DFT results

Calculations on TaRhPd intermetallic (space group Cmcm) with DFT (r2SCAN) yield a palladium electric field gradient (Vzz) of 7.85 ×10²¹ V/m², an EFG asymmetry parameter η at the Pd site of 0.31, a size of the Pd NMR quadrupolar coupling CQ of 125 MHz and a highest-frequency Pd NQR line of 36.9 MHz.

Calculations on the scandium iridium zinc silicide Sc2Ir5ZnSi2 (space group P4/mbm) with DFT (r2SCAN) yield a scandium electric field gradient (Vzz) of 2.00 ×10²¹ V/m², an EFG asymmetry parameter η at the Sc site of 0.70, a size of the Sc NMR quadrupolar coupling CQ of 10.6 MHz, a highest-frequency Sc NQR line of 2.16 MHz, a zinc electric field gradient (Vzz) of 0.80 ×10²¹ V/m² and an EFG asymmetry parameter η at the Zn site of 0.00.

Calculations on the lanthanum palladium platinum phosphide La2PdPt3P4 (space group P-4m2) with DFT (r2SCAN) yield a lanthanum electric field gradient (Vzz) of -3.20 ×10²¹ V/m², an EFG asymmetry parameter η at the La site of 0.45, a size of the La NMR quadrupolar coupling CQ of 16.0 MHz and a highest-frequency La NQR line of 3.35 MHz.

With DFT (r2SCAN), we obtain for the lanthanum ruthenium rhodium phosphide La2RuRh3P4 (space group P-4m2) a lanthanum electric field gradient (Vzz) of -1.59 ×10²¹ V/m², an EFG asymmetry parameter η at the La site of 0.43, a size of the La NMR quadrupolar coupling CQ of 7.94 MHz, a highest-frequency La NQR line of 1.67 MHz, a ruthenium electric field gradient (Vzz) of -5.39 ×10²¹ V/m² and an EFG asymmetry parameter η at the Ru site of 0.00.

With DFT (r2SCAN), we obtain for Na4CaSi2Se6 (space group C2) a calcium electric field gradient (Vzz) of 0.77 ×10²¹ V/m², an EFG asymmetry parameter η at the Ca site of 0.67, a size of the Ca NMR quadrupolar coupling CQ of 0.757 MHz, a highest-frequency Ca NQR line of 0.154 MHz, a silicon electric field gradient (Vzz) of -3.16 ×10²¹ V/m² and an EFG asymmetry parameter η at the Si site of 0.14.

Calculations on the sodium copper titanium sulfide NaCu3TiS4 (space group P-43m) with DFT (r2SCAN) yield a sodium electric field gradient (Vzz) of 0.00 ×10²¹ V/m², a copper electric field gradient (Vzz) of -1.32 ×10²¹ V/m², an EFG asymmetry parameter η at the Cu site of 0.00, a size of the Cu NMR quadrupolar coupling CQ of 7.04 MHz, a highest-frequency Cu NQR line of 3.52 MHz and a titanium electric field gradient (Vzz) of 0.00 ×10²¹ V/m².

With DFT (r2SCAN), we obtain for Tb2Pd2Sn (space group P4/mbm) a palladium electric field gradient (Vzz) of 13.2 ×10²¹ V/m², an EFG asymmetry parameter η at the Pd site of 0.00, a size of the Pd NMR quadrupolar coupling CQ of 210 MHz, a highest-frequency Pd NQR line of 63.1 MHz, a tin electric field gradient (Vzz) of 8.88 ×10²¹ V/m² and an EFG asymmetry parameter η at the Sn site of 0.00.

Calculations on LaYAl3 intermetallic (space group Cmcm) with DFT (r2SCAN) yield a lanthanum electric field gradient (Vzz) of -2.35 ×10²¹ V/m², an EFG asymmetry parameter η at the La site of 0.87, a size of the La NMR quadrupolar coupling CQ of 11.7 MHz, a highest-frequency La NQR line of 2.30 MHz, an yttrium electric field gradient (Vzz) of -2.50 ×10²¹ V/m² and an EFG asymmetry parameter η at the Y site of 0.34.

With DFT (r2SCAN), we obtain for ScZr6Zn (space group Amm2) a scandium electric field gradient (Vzz) of -0.30 ×10²¹ V/m², an EFG asymmetry parameter η at the Sc site of 0.40, a size of the Sc NMR quadrupolar coupling CQ of 1.57 MHz, a highest-frequency Sc NQR line of 0.331 MHz, a zinc electric field gradient (Vzz) of -2.44 ×10²¹ V/m² and an EFG asymmetry parameter η at the Zn site of 0.37.

With DFT (r2SCAN), we obtain for Sc2Mg2Hf intermetallic (space group I4/mmm) a scandium electric field gradient (Vzz) of -0.13 ×10²¹ V/m², an EFG asymmetry parameter η at the Sc site of 0.00, a size of the Sc NMR quadrupolar coupling CQ of 0.690 MHz, a highest-frequency Sc NQR line of 0.148 MHz, a magnesium electric field gradient (Vzz) of 0.03 ×10²¹ V/m² and a hafnium electric field gradient (Vzz) of 9.11 ×10²¹ V/m².

With r²SCAN+rVV10, we obtain for the lithium chloride LiCl3 (space group P2_1/m) a lithium electric field gradient (Vzz) of 0.061 ×10²¹ V/m², an EFG asymmetry parameter η at the Li site of 0.69, a size of the Li NMR quadrupolar coupling CQ of 0.059 MHz and a highest-frequency Li NQR line of 0.032 MHz.

With DFT (r2SCAN), we obtain for NaTa2Si2O8(PO4) (space group Cc) a sodium electric field gradient (Vzz) of -1.00 ×10²¹ V/m², an EFG asymmetry parameter η at the Na site of 0.20, a size of the Na NMR quadrupolar coupling CQ of 2.51 MHz, a highest-frequency Na NQR line of 1.27 MHz, a phosphorus electric field gradient (Vzz) of -1.02 ×10²¹ V/m² and an EFG asymmetry parameter η at the P site of 0.63.